Simulation summary

Task: estimate the r²SCAN result for Cs₂CaI₃Cl (Immm).
Answer: unit cell dimension a 5.395 Å, length of lattice vector b 6.141 Å, unit cell dimension c 19.67 Å, ρ_calc 3.679 g/cc and average nearest-neighbor distance ⟨d_NN⟩ 3.218 Å